DFT results

Crystal & Space group & Method & Result \\
\hline
tetragonal GaNbSc & P4/nmm & r²SCAN & imaginary part of the dielectric constant due to interband transitions at 0.5 eV 36; imaginary part of the dielectric constant due to interband transitions at 0.75 eV 29; imaginary part of the dielectric constant due to interband transitions at 1 eV 27; imaginary part of the dielectric constant due to interband transitions at 1.25 eV 39; imaginary part of the dielectric constant due to interband transitions at 1.5 eV 31; imaginary part of the dielectric constant due to interband transitions at 2 eV 19 \\
orthorhombic Au$_2$AgHf & Pmmn & r²SCAN & imaginary part of the dielectric constant due to interband transitions at 0.5 eV 72; imaginary part of the dielectric constant due to interband transitions at 0.75 eV 36; imaginary part of the dielectric constant due to interband transitions at 1 eV 29; imaginary part of the dielectric constant due to interband transitions at 1.25 eV 25; imaginary part of the dielectric constant due to interband transitions at 1.5 eV 17; imaginary part of the dielectric constant due to interband transitions at 2 eV 15 \\
cubic ZnRhNiZr & F-43m & r²SCAN & imaginary part of the dielectric constant due to interband transitions at 3 eV 17; imaginary part of the dielectric constant due to interband transitions at 5 eV 9.8 \\
rhombohedral InPd$_3$Sr$_2$ & R-3m & r²SCAN & imaginary part of the dielectric constant due to interband transitions at 0.5 eV 34; imaginary part of the dielectric constant due to interband transitions at 0.75 eV 45; imaginary part of the dielectric constant due to interband transitions at 1 eV 41; imaginary part of the dielectric constant due to interband transitions at 1.25 eV 32; imaginary part of the dielectric constant due to interband transitions at 1.5 eV 20; imaginary part of the dielectric constant due to interband transitions at 2 eV 11 \\